Simulation summary

With Stillinger-Weber (force field), we obtain for Cd1 Hg1 Se2 (space group R3m) a conventional cell volume (hexagonal axes) of 335.0 Å³ and a number of formula units Z of 3.
Calculations on C1 N3 Ta2 Zr2 (space group Imm2) with SevenNet-l3i5 (machine-learned potential) yield a unit cell volume (Z = 2) of 195.0 Å³.
With PET-OMAD-S+D3(BJ) (machine-learned potential), we obtain for rock-salt lithium bromide a volume of the conventional unit cell (8 atoms) of 149.4 Å³.
Calculations on tetragonal perovskite TiSnO3 with r2SCAN yield a volume of the unit cell (Z = 1) of 66.30 Å³.
With SevenNet-0 (machine-learned potential), we obtain for S3 Sc2 Y1 (space group P-3m1) a conventional cell volume of 114.3 Å³ and a number of atoms in the cell of 6.
With r2SCAN, we obtain for Sc2 Tc1 Zn1 (space group P4/mmm) a cell volume V of 71.16 Å³ and a number of atoms in the cell of 4.
Calculations on cubic strontium fluoride with PBEsol+D3 yield a unit cell volume (Z = 4) of 191.1 Å³.
With PBE+D3, we obtain for cubic gallium antimonide a volume of the unit cell (8 atoms) of 234.8 Å³.